crystal, space group, case, method, remark, result, experiment
potassium tetracyanoplatinate(II) (K₂Pt(CN)₄), Pccn, -, DFT-r2SCAN, -, electron mass (along c) 0.28 m_e; electron mass (along a) 3.6 m_e; electron mass (along b) 8.7 m_e, -
hexagonal boron nitride, -, +2.4% shear strain between [11-20] and [0001], DFT-HSE06, "doubtful: the step to a band edge, which was taken from another method's bands, may not hold here", calculated band gap 5.54 eV, "unstrained BN (h-BN, P63/mmc): band gap 6.1 eV"
Sc₆RhSe₂, P6̄2m, -, DFT-r2SCAN, -, plasma frequency 1.91 eV; rms Fermi velocity 1.87 ×10⁵ m/s; resistivity times mean free path 27.6 ×10⁻¹⁶ Ω m²; lowest plasma frequency 1.43 eV; highest plasma frequency 2.61 eV; resistivity times mean free path along best axis 15.6 ×10⁻¹⁶ Ω m², -
Sc₃Hf₂ZrRu₆, Immm, -, PET-OMat-S (machine-learned potential), -, transverse speed of sound in a polycrystal 2.814 km/s; elastic Debye temperature 365.4 K, -